Computed values

| Formula | Space group | Case | Method | one-dimensional root-mean-square displacement of lithium at 298 K from r2SCAN [Å] |
|---|---|---|---|---|
| lithium lutetium oxide (LiLuO2) | I4_1/amd | element: Li | r2SCAN, harmonic | 0.168 |